DFT results

When a cubic zinc telluride (110)/rhombohedral RbTmO2(10-14) stack is calculated with r2SCAN+rVV10, the work of separation W_sep is 0.457 J/m^2, the closest atomic contact across the interface is 1.90 Å and the potential step due to the interface dipole is 1.87 eV.
When Ru(0001) on BaSO4(001) (baryte structure) is calculated with r2SCAN+rVV10 (remark: this method failed a lab check: a work of adhesion's change between two substrates), the work of separation W_sep is 0.580 J/m^2, the metal–substrate work of adhesion Wa (not exceeding 2σ_metal) is 0.580 J/m^2 and the contact angle is 145 °.